Nb4O9(O2) (P1) by HSE06 hybrid DFT -> calculated energy gap 3.77 eV
Mn2C (I4/mcm), on the lattice of Mn2B by HSE06 hybrid DFT -> net magnetization 1.86 μB per atom
Sc2AgZn (P4/mmm) by WC -> calculated energy gap 0.00 eV
Zn2(SeO3)F2 (Pnma) by r2SCAN meta-GGA -> conduction-band effective mass 2.90 m_e
orthorhombic AgInS2, sulfur-on-indium antisite, in the growth environment that most promotes this defect by r2SCAN with HSE06 band edges (remark: further charges may be stable) -> defect formation energy at the valence band maximum (q = +1) 1.60 eV, defect formation energy at the valence band maximum (q = 0) 2.11 eV, defect formation energy at the valence band maximum (q = -1) 3.08 eV
Li(100) (Im-3m) grown on CaO(100) (Fm-3m), coincidence cell 2 by r2SCAN+rVV10 (remark: this method failed a lab check: work of separation) -> ideal work of separation (W_sep) 0.794 J m⁻²
PbSiAs2 (I-42d) by r2SCAN meta-GGA -> wavenumber of the lowest-lying optical phonon at the Brillouin zone centre (negative if imaginary) 36.65 1/cm
RhAu2Zn4 (I4/mmm) by sX-LDA -> calculated energy gap 0.00 eV
rubidium terbium zinc telluride RbTbZnTe3 (Cmcm) by r2SCAN+rVV10 -> bulk-to-shear modulus ratio 1.78, longitudinal sound velocity vL 2.69 km/s, shear sound velocity 1.53 km/s, average sound velocity 1.70 km/s, θ_Debye 156 K, theoretical minimum κL 0.31 W m-1 K-1
Mg5Au2Ga (Pbam) by r2SCAN meta-GGA -> zz component of the Ga electric-field-gradient tensor in its principal axis system 7.55 ×10²¹ V/m², quadrupole asymmetry parameter for gallium 0.29, magnitude of CQ(Ga) 31.2 MHz, highest zero-field quadrupole resonance frequency of the Ga nuclei 15.8 MHz
gallium aluminum phosphide GaAl2P3 (Cc), magnesium dopant on an aluminum site, Wyckoff position 4a (0.5, 0.08, 0.5) by HSE06 hybrid DFT -> charge-state transition level (0/−) referenced to the VBM 0.08 eV, charge-state transition level (0/−) under the CBM 2.21 eV
intermetallic NiCu3Al2 (P3m1), platinum dopant on a nickel site (next to 6 Cu and 6 Ni), 16.7% Pt substitution by GGA-PBEsol -> mean density of states in a window of roughly ±0.4 eV centred on EF 0.484 states/eV per atom, spin polarization near the Fermi level -3.09 %
NaTl3Nb4O9(PO4)2 (Ama2) by r2SCAN shifted to the HSE06 gap -> static refractive index n(0) 2.11, ion-clamped dielectric constant 4.45, 589 nm refractive index 2.19, long-wavelength Δn 0.064, refractive-index anisotropy at 589 nm 0.079, reciprocal dispersive power 19
hafnium nickel zinc nitride Hf2NiZnN (P4/nmm) by GGA-PBEsol -> formation enthalpy -0.93 eV/atom
Ba2P6O17 (P21/c) by r2SCAN meta-GGA -> electron effective mass at 8° from the a axis 0.63 m_e, electron mass transverse to that direction 0.57 m_e
KFeBr3 (Pnma) by r2SCAN+U+rVV10 -> conduction-band effective mass 26.00 m_e
intermetallic La6YAl (P4/mmm) by r2SCAN meta-GGA -> Im ε_inter at ħω = 3 eV 8.3, Im ε_inter at ħω = 5 eV 4.2
intermetallic VNi8 (I4/mmm) by MACE-MPA-0 (machine-learned potential) -> B0 212 GPa
calcium molybdenum oxide CaMo2O4 (Pmmn) by r2SCAN+U -> energy above the convex hull 60 meV atom⁻¹, volumetric mass density 5.23 g/cm^3
cesium cobalt fluoride Cs2CoF6 (Fm-3m) by HSE06 hybrid DFT -> magnitude of the largest Co magnetic moment within atomic spheres 0.94 μB
thorium ruthenium boride ThRu2B2 (Fddd) by r2SCAN meta-GGA -> shortest Ru–B bond length 2.08 Å, shortest Th–B bond length 2.87 Å
silver chromium sulfide AgCrS2 (R3m) by GW (G0W0 from r2SCAN) -> calculated energy gap 2.19 eV
indium gallium oxide InGaO3 (R-3), silicon dopant on a gallium site, in the growth environment that most promotes this defect by r2SCAN with HSE06 band edges -> defect formation energy at the valence band maximum (q = +1) -2.32 eV, defect formation energy at the valence band maximum (q = 0) 1.08 eV
Nb3TeI3Cl4 (P3m1) by r2SCAN+rVV10 -> formation enthalpy -1.13 eV/atom
intermetallic Na3Tl5 (I4/mmm) by r2SCAN meta-GGA -> C_abs/V of a small sphere in water (400–700 nm) 16 μm²/μm³, C_abs/V of a small sphere in water (700–1350 nm) 1.8 μm²/μm³
YGeSbO5 (Pbca) by r2SCAN meta-GGA -> shortest Ge–O bond length 1.74 Å, shortest Sb–O bond length 2.03 Å, shortest Y–O bond length 2.28 Å
zinc platinum oxide Zn2PtO4 (P4_322) by r2SCAN meta-GGA -> Fröhlich coupling constant α for electrons 1.61, stabilisation energy of the electron polaron 86 meV, e⁻ polaron eff. mass 1.5 m_e, Fröhlich polaron coupling constant for holes 2.85, hole-polaron binding energy Eb 156 meV, average ħω_LO 53 meV
Li2ZrGeTe4 (P2/m) by r2SCAN+rVV10 -> Te 5s-band center vs. EF (occupied states) -11.28 eV, 5p orbital population per Te atom (occupied states) 4.6, Te 5p-band center vs. EF (occupied states) -2.75 eV
CeSb (Fm-3m) by r2SCAN+rVV10 -> unscreened Drude plasma energy 1.18 eV, lowest-energy plasmon 9.71 eV, absorptance averaged over the solar spectrum in the opaque limit 61 %, daylight transmittance of a 10 nm film 35 %, mean imaginary part of the interband dielectric function from 800 to 2500 nm 8.3
cesium rubidium hydride CsRb3H4 (I4/mmm) by r2SCAN+rVV10 -> 5p orbital population per Cs atom (occupied states) 6.0, Cs 5p-band center vs. VBM (occupied states) -8.16 eV, 4p orbital population per Rb atom (occupied states) 6.0, Rb 4p-band center vs. VBM (occupied states) -10.81 eV, 1s orbital population per H atom (occupied states) 1.6, H 1s-band center vs. VBM (occupied states) -0.66 eV
Ba5P4 (Pnma) by r2SCAN+rVV10 -> C11 74.8 GPa, C12 18.9 GPa, C13 21.5 GPa, C22 65.7 GPa, C23 20.2 GPa, C33 71.5 GPa
cobalt titanium selenide CoTiSe4 (P2/m) by r2SCAN+rVV10 -> C_abs/V of a small sphere in water (400–700 nm) 14 μm²/μm³, C_abs/V of a small sphere in water (700–1350 nm) 5.3 μm²/μm³